DFT results

WMo2Te4Se2 (P3m1) was studied in r²SCAN with spin–orbit coupling, where its magnitude of the conduction-band spin splitting equals 16 meV.